Simulation summary

Within DD-RSH-CAM, P on S's site in rock-salt CaS (Fm-3m) is found to have a charge-state transition level (3+/+) referenced to the VBM of 0.91 eV, a charge-state transition level (3+/+) under the CBM of 3.32 eV, a charge-state transition level (+/0) referenced to the VBM of 1.00 eV, a charge-state transition level (+/0) under the CBM of 3.23 eV, a charge-state transition level (0/-) referenced to the VBM of 1.93 eV and a charge-state transition level (0/-) under the CBM of 2.30 eV.
Within DD-RSH-CAM, O on As's site in Ca4As3 (Pbam) (site 4g at 0.14 0.86 0) (remark: further charges may be stable) is found to have a charge-state transition level (+/0) referenced to the VBM of 1.15 eV and a charge-state transition level (+/0) under the CBM of 0.09 eV.